Calculated properties

| Compound | Method | Remark | Result |
|---|---|---|---|
| P42/mnm ZnF2(101) on P21212 As2SO6(001) | r2SCAN+rVV10 | - | work of separation W_sep 0.487 J/m²; smallest cross-interface atomic separation 2.14 angstrom; interfacial dipole energy 0.847 eV |
| film of cubic SrF₂(110) on cubic Cu₃NbSe₄(110) | r2SCAN+rVV10 | - | work of separation W_sep 0.546 J/m²; smallest cross-interface atomic separation 1.95 angstrom; interfacial dipole energy -1.04 eV |
| film of W(111) (Im3̄m) on rhombohedral FeBO₃(0001) | r2SCAN+rVV10 | this method failed a lab check: work of separation | work of separation W_sep 2.22 J/m² |
| P63/mmc Re(10-10) on C2/m Al2O3(100) | r2SCAN+rVV10 | this method failed a lab check: work of separation | work of separation W_sep 1.18 J/m² |
| film of cubic Cu(100) on orthorhombic NiGe(001) | r2SCAN+rVV10 | - | work of separation W_sep 2.74 J/m²; smallest cross-interface atomic separation 2.29 angstrom; work function difference (Cu minus NiGe) 0.0387 eV |
| film of orthorhombic BaGeO₃(001) on tetragonal SnO₂(101) | r2SCAN+rVV10 | - | work of separation W_sep 1.49 J/m²; smallest cross-interface atomic separation 2.11 angstrom; interfacial dipole energy -2.78 eV |
| film of orthorhombic Ir₃Si₄(100) on cubic Au(111) | r2SCAN+rVV10 | - | work of separation W_sep 2.40 J/m²; smallest cross-interface atomic separation 2.39 angstrom; work function difference (Ir₃Si₄ minus Au) -0.542 eV |
| film of cubic ZnSe(110) on tetragonal CuInSe₂(110) | r2SCAN+rVV10 | - | work of separation W_sep 1.05 J/m²; smallest cross-interface atomic separation 2.40 angstrom; interfacial dipole energy -0.0260 eV |
| P-3m1 PtS2(0001) on C2/c SrAl4O7(100) | r2SCAN+rVV10 | - | work of separation W_sep 0.325 J/m²; smallest cross-interface atomic separation 2.95 angstrom; interfacial dipole energy 0.324 eV |
| film of hexagonal GdInO₃(101̄0) on cubic LaP(100) | r2SCAN+rVV10 | - | work of separation W_sep 2.05 J/m²; smallest cross-interface atomic separation 2.36 angstrom; interfacial dipole energy -0.699 eV |
| film of rhombohedral Ni₃S₂(101̄1) on tetragonal Hf₃Ge(100) | r2SCAN+rVV10 | - | work of separation W_sep 3.74 J/m²; smallest cross-interface atomic separation 2.42 angstrom; work function difference (Ni₃S₂ minus Hf₃Ge) 1.19 eV |
| Pm-3m HfRu(110) on I4mm BaSrTi2O6(100) [perovskite (110)] | r2SCAN+rVV10 | this method failed a lab check: work of separation | work of separation W_sep 2.36 J/m² |
| film of hexagonal MoSe₂(0001) on cubic CdSe(111)A | r2SCAN+rVV10 | - | work of separation W_sep 0.339 J/m²; smallest cross-interface atomic separation 3.21 angstrom; interfacial dipole energy -0.219 eV |
| film of cubic ZrMo₂(100) on rhombohedral As(0001) | r2SCAN+rVV10 | - | work of separation W_sep 3.28 J/m²; smallest cross-interface atomic separation 2.46 angstrom; work function difference (ZrMo₂ minus As) -0.90 eV |
| Pm-3m ScAl3(100) on Fm-3m HgF2(110), fit 3 | r2SCAN+rVV10 | this method failed a lab check: work of separation | work of separation W_sep 4.11 J/m² |
| film of cubic Pt(110) on cubic BeTe(110) | r2SCAN+rVV10 | this method failed a lab check: work of separation | work of separation W_sep 2.20 J/m² |
| film of tetragonal Ti₅Si₄(100) on orthorhombic RuSb₂(010), lattice match 3 | r2SCAN+rVV10 | this method failed a lab check: work of separation | work of separation W_sep 2.71 J/m² |
| La(111) on top of rock salt-structured TiN(001) | r2SCAN+rVV10 | - | work of separation W_sep 1.97 J/m²; work of adhesion Wad (at most 2γ_metal) 1.70 J/m²; equilibrium contact angle 0 °; interface distance d_int 2.55 angstrom |
| Fm-3m ZrO2(110) on Pm-3m KZnF3(110) | r2SCAN+rVV10 | - | work of separation W_sep 1.32 J/m²; smallest cross-interface atomic separation 1.88 angstrom; interfacial dipole energy -0.766 eV |
| film of trigonal CaMg₂Sb₂(0001) on orthorhombic SrCaSn(100) | r2SCAN+rVV10 | - | work of separation W_sep 0.89 J/m²; smallest cross-interface atomic separation 2.78 angstrom; interfacial dipole energy 0.71 eV |
| Pm-3m YZn(110) on Fm-3m TaN(100), fit 2 | r2SCAN+rVV10 | - | work of separation W_sep 2.30 J/m²; smallest cross-interface atomic separation 2.23 angstrom; work function difference (YZn minus TaN) 0.649 eV |
| film of cubic TaN(100) on tetragonal RbAlF₄(100), lattice match 2 | r2SCAN+rVV10 | this method failed a lab check: work of separation | work of separation W_sep 0.613 J/m² |
| film of rhombohedral Al₂O₃(0001) on orthorhombic SrSi₆N₈(010) | r2SCAN+rVV10 | - | work of separation W_sep 2.32 J/m²; smallest cross-interface atomic separation 1.60 angstrom; interfacial dipole energy -0.86 eV |
| Au(111) on top of rhombohedral trifluoride-structured AlF₃(112̄0) | r2SCAN+rVV10 | this method failed a lab check: a work of adhesion's change between two substrates | work of separation W_sep 0.25 J/m²; work of adhesion Wad (at most 2γ_metal) 0.25 J/m²; equilibrium contact angle 142 ° |